{"compound": "GeSeS", "space_group": "I212121", "method": "DFT (r2SCAN)", "electronic permittivity by r2SCAN": 6.19}
{"compound": "HfZr3O8", "space_group": "I-42m", "method": "DFT (r2SCAN)", "electronic permittivity by r2SCAN": 4.99}
{"compound": "AgBiW2O8", "space_group": "#12", "method": "DFT (r2SCAN)", "electronic permittivity by r2SCAN": 5.15}
{"compound": "MgCN2", "space_group": "R-3m", "method": "DFT (r2SCAN)", "electronic permittivity by r2SCAN": 3.22}
{"compound": "AgRhS2", "space_group": "#11", "method": "DFT (r2SCAN)", "electronic permittivity by r2SCAN": 12.05}
{"compound": "ordered MgSe0.5S0.5", "space_group": "#115", "method": "DFT (r2SCAN)", "electronic permittivity by r2SCAN": 4.01}
{"compound": "alpha-B2O3", "space_group": "#152", "method": "DFT (r2SCAN)", "electronic permittivity by r2SCAN": 2.69}
{"compound": "GaNb3O9", "space_group": "Pmc21", "method": "DFT (r2SCAN)", "electronic permittivity by r2SCAN": 5.11}
{"compound": "CdBeO2", "space_group": "#122", "method": "DFT (r2SCAN)", "electronic permittivity by r2SCAN": 4.25}
{"compound": "SnGe2N4", "space_group": "#166", "method": "DFT (r2SCAN)", "electronic permittivity by r2SCAN": 5.59}
{"compound": "SrO2", "space_group": "#5", "method": "DFT (r2SCAN)", "electronic permittivity by r2SCAN": 4.11}
{"compound": "Sr2Sn", "space_group": "#62", "method": "DFT (r2SCAN)", "electronic permittivity by r2SCAN": 13.40}
{"compound": "Cs5Ge2TeS6", "space_group": "#12", "method": "DFT (r2SCAN)", "electronic permittivity by r2SCAN": 3.38}
{"compound": "Y2ZnF8", "space_group": "I-4", "method": "DFT (r2SCAN)", "electronic permittivity by r2SCAN": 2.27}
{"compound": "Ti3SiO8", "space_group": "I-42m", "method": "DFT (r2SCAN)", "electronic permittivity by r2SCAN": 6.47}
{"compound": "Al2Ge4O11", "space_group": "P-1", "method": "DFT (r2SCAN)", "electronic permittivity by r2SCAN": 3.50}